Computed values

Task: estimate the PBEsol result for MgSb2O6 [P4_2/mnm].
Answer: unit cell volume (Z = 2) 203.9 Å³ and volume per atom 11.33 Å³

Task: estimate the PET-OMat-S (machine-learned potential) result for the titanium molybdenum silicide Ti2MoSi6 [C222].
Answer: unit cell volume (18 atoms) 250.0 Å³ and volume per atom 13.89 Å³

Q: What does LDA give for Mg4Sb2O [I4/mmm]?
A: The unit cell volume (14 atoms) is 258.0 Å³.

Task: estimate the r²SCAN result for the cesium aluminum oxide CsAlO2 [Fd-3m].
Answer: unit cell volume (32 atoms) 538.2 Å³ and volume per atom 16.82 Å³

Task: estimate the r²SCAN result for Sr2In [I4/mmm].
Answer: unit cell volume (Z = 2) 245.7 Å³

Q: What does PET-OMat-S (machine-learned potential) give for the cesium selenide Cs2Se [Fm-3m]?
A: The unit cell volume (12 atoms) is 618.5 Å³.

Q: What does PBE give for intermetallic Bi4Sn [I4/mmm]?
A: The unit cell volume is 314.0 Å³ and the number of atoms in the cell is 10.

Q: What does r²SCAN+rVV10 give for CdZnCl4 [Fd-3m]?
A: The unit cell volume (48 atoms) is 1314 Å³.